Simulation summary

We ran PET-OMat-S (machine-learned potential) on MoSi2 (space group Pnma) and found that its volume of the unit cell (12 atoms) is 171.3 Å³ and its volume per atom is 14.28 Å³.

We ran DFT-PBEsol on Pd₂GeSi (space group C222) and found that its volume of the unit cell is 120.9 Å³ and its number of formula units Z is 2.